Task: estimate the r²SCAN result for tetragonal OsSrRa2O6 (I4/m).
Answer: DOS(EF) 0.55 per eV per atom